[HSE06 with spin–orbit coupling] stannite-type CuZn2GaS4, conduction-band electrons: highest power factor over relaxation time (300 K) = 1.8 ×10¹⁰ W/(m K² s), highest power factor over relaxation time (600 K) = 4.9 ×10¹⁰ W/(m K² s), highest power factor over relaxation time (900 K) = 8.8 ×10¹⁰ W/(m K² s)
[HSE06 with spin–orbit coupling] Ca(AsF6)2 (calcium hexafluoroarsenate) (P-4m2), conduction-band electrons: highest power factor over relaxation time (300 K) = 3.6 ×10¹⁰ W/(m K² s), highest power factor over relaxation time (600 K) = 9.8 ×10¹⁰ W/(m K² s), highest power factor over relaxation time (900 K) = 17 ×10¹⁰ W/(m K² s)
[HSE06 with spin–orbit coupling] ordered Ba0.8Sr0.2F2 (I4/m), free holes (remark: The holes are so heavy that they may hop rather than move in bands, which the calculation assumes): highest power factor over relaxation time (300 K) = 9.2 ×10¹⁰ W/(m K² s), highest power factor over relaxation time (600 K) = 7.6 ×10¹⁰ W/(m K² s), highest power factor over relaxation time (900 K) = 7.1 ×10¹⁰ W/(m K² s)
[HSE06 with spin–orbit coupling] TeSe5 (C2), conduction-band electrons: highest power factor over relaxation time (300 K) = 8.4 ×10¹⁰ W/(m K² s), highest power factor over relaxation time (600 K) = 30 ×10¹⁰ W/(m K² s), highest power factor over relaxation time (900 K) = 53 ×10¹⁰ W/(m K² s)
[HSE06 with spin–orbit coupling] barium calcium indium oxide (BaCa2In6O12) (P-6), free holes: highest power factor over relaxation time (300 K) = 15 ×10¹⁰ W/(m K² s), highest power factor over relaxation time (600 K) = 18 ×10¹⁰ W/(m K² s), highest power factor over relaxation time (900 K) = 20 ×10¹⁰ W/(m K² s)
[r2SCAN with spin–orbit coupling] Heusler alloy Ru2TiGe, conduction-band electrons (remark: The undoped crystal's own electrons and holes change the coefficient by 10 μV/K or more up to 10¹⁹ per cm³ at 300 K, up to 10²⁰ at 600 K and up to 10²¹ at 900 K, and the second set's often at heavier doping and lower temperature too. Those values, of which some even have their sign reversed, hang on the gap, and on giving electrons and holes the same relaxation time. HSE06 gives these bands a gap of 0.69 eV): highest power factor over relaxation time (with a coefficient of at least 100 microvolt per K, 300 K) = 8.3 ×10¹⁰ W/(m K² s)
[r2SCAN with spin–orbit coupling] Ba3Ir(CN)3 (P63/m), conduction-band electrons (remark: The undoped crystal's own electrons and holes change the coefficient by 10 μV/K or more up to 10¹⁸ per cm³ at 600 K and up to 10¹⁹ at 900 K, and the second set's often at heavier doping and lower temperature too. Those values hang on the gap, and on giving electrons and holes the same relaxation time. r2SCAN usually makes a gap too narrow. HSE06 gives these bands a gap of 1.15 eV): highest power factor over relaxation time (300 K) = 3.9 ×10¹⁰ W/(m K² s), highest power factor over relaxation time (600 K) = 11 ×10¹⁰ W/(m K² s), highest power factor over relaxation time (900 K) = 19 ×10¹⁰ W/(m K² s)
[HSE06 with spin–orbit coupling] CaZrSi2O7 (C2), conduction-band electrons: highest power factor over relaxation time (300 K) = 8.8 ×10¹⁰ W/(m K² s), highest power factor over relaxation time (600 K) = 14 ×10¹⁰ W/(m K² s), highest power factor over relaxation time (900 K) = 16 ×10¹⁰ W/(m K² s)
[HSE06 with spin–orbit coupling] α-tin monosulfide, free holes: highest power factor over relaxation time (600 K) = 18 ×10¹⁰ W/(m K² s), highest power factor over relaxation time (900 K) = 30 ×10¹⁰ W/(m K² s)
[r2SCAN with spin–orbit coupling] barium scandium oxide (Ba3Sc4O9) (R-3m), conduction-band electrons: highest power factor over relaxation time (300 K) = 16 ×10¹⁰ W/(m K² s), highest power factor over relaxation time (600 K) = 23 ×10¹⁰ W/(m K² s), highest power factor over relaxation time (900 K) = 24 ×10¹⁰ W/(m K² s)
[r2SCAN with spin–orbit coupling] BaSbSe2F (P-1), conduction-band electrons: highest power factor over relaxation time (300 K) = 7.5 ×10¹⁰ W/(m K² s), highest power factor over relaxation time (600 K) = 24 ×10¹⁰ W/(m K² s), highest power factor over relaxation time (900 K) = 45 ×10¹⁰ W/(m K² s)
[r2SCAN with spin–orbit coupling] ordered PtSe0.25S0.75 (P-4m2), conduction-band electrons (remark: The undoped crystal's own electrons and holes change the coefficient by 10 μV/K or more up to 10¹⁸ per cm³ at 600 K and up to 10¹⁹ at 900 K, and the second set's often at heavier doping and lower temperature too. Those values hang on the gap, and on giving electrons and holes the same relaxation time. r2SCAN usually makes a gap too narrow. HSE06 gives these bands a gap of 1.44 eV): highest power factor over relaxation time (300 K) = 8.2 ×10¹⁰ W/(m K² s), highest power factor over relaxation time (600 K) = 29 ×10¹⁰ W/(m K² s), highest power factor over relaxation time (900 K) = 55 ×10¹⁰ W/(m K² s)
[HSE06 with spin–orbit coupling] calcium tin oxide (CaSn2O4) (Imma), free holes: highest power factor over relaxation time (300 K) = 9.1 ×10¹⁰ W/(m K² s), highest power factor over relaxation time (600 K) = 25 ×10¹⁰ W/(m K² s), highest power factor over relaxation time (900 K) = 39 ×10¹⁰ W/(m K² s)
[r2SCAN with spin–orbit coupling] TaVO5 (Pnma), electrons: highest power factor over relaxation time (with a coefficient of at least 100 microvolt per K, 300 K) = 4.6 ×10¹⁰ W/(m K² s)
[r2SCAN with spin–orbit coupling] silver bismuth sulfide (Ag3BiS3) (R3c), conduction-band electrons (remark: The undoped crystal's own electrons and holes change the coefficient by 10 μV/K or more up to 10¹⁹ per cm³ at 900 K, and the second set's often at heavier doping and lower temperature too. Those values hang on the gap, and on giving electrons and holes the same relaxation time. r2SCAN usually makes a gap too narrow. HSE06 gives these bands a gap of 1.28 eV): highest power factor over relaxation time (300 K) = 8.8 ×10¹⁰ W/(m K² s), highest power factor over relaxation time (600 K) = 18 ×10¹⁰ W/(m K² s), highest power factor over relaxation time (900 K) = 24 ×10¹⁰ W/(m K² s)
[r2SCAN with spin–orbit coupling] ordered AgTe0.5Se0.5 (Cm), conduction-band electrons (remark: The undoped crystal's own electrons and holes change the coefficient by 10 μV/K or more up to 10²¹ per cm³ at 300 K, up to 10²¹ at 600 K and up to 10²¹ at 900 K, and the second set's often at heavier doping and lower temperature too. Those values hang on the overlap, and on giving electrons and holes the same relaxation time. r2SCAN can close a real gap. HSE06 gives these bands no gap): highest power factor over relaxation time (300 K) = 1.0 ×10¹⁰ W/(m K² s), highest power factor over relaxation time (600 K) = 4.9 ×10¹⁰ W/(m K² s), highest power factor over relaxation time (900 K) = 11 ×10¹⁰ W/(m K² s)